Formula, Symmetry, Theory, Result
TiTa2W3N6, P3m1, r²SCAN+D3(BJ), unit cell volume 122.4 Å³; number of atoms in the cell 12
La4MgOS6, "P6_3mc, #186", DFT (PBE), cell volume (24 atoms) 540.5 Å³
Sc2TlO4F, "C2/m, #12", DFT (r2SCAN), volume of the unit cell 183.1 Å³; number of atoms in the cell 16
ScOs3B4, "Cmcm, #63", DFT (r2SCAN), unit-cell volume 341.4 Å³; number of formula units Z 4
TaBS, R3m, r²SCAN+rVV10, volume of the conventional unit cell (hexagonal axes) 250.2 Å³; number of formula units Z 6
ordered Sr2Sn0.5Si0.5O4, "F222, #22", rigid-ion Morse (force field), cell volume 961.1 Å³; number of atoms in the cell 56
Zr25Pd27Sn26, "R3, #146", DFT (r2SCAN), "volume of the conventional unit cell (hexagonal axes, 234 atoms) 5005 Å³"
Pb2CdO2I2, C2/m, DFT (LDA), unit-cell volume 338.3 Å³; number of atoms in the cell 14; volume per atom 24.16 Å³
WSi3O8, Pmm2, DFT (PBE), unit cell volume 214.0 Å³; number of atoms in the cell 24
Cs2La6N2Te7, "C2/m, #12", r²SCAN+rVV10, unit cell volume (34 atoms) 1269 Å³
As5P3, P3m1, optPBE-vdW, cell volume V (Z = 1) 202.5 Å³
double perovskite Ca2MnWO6, -, r²SCAN+U, unit cell volume (20 atoms) 240.8 Å³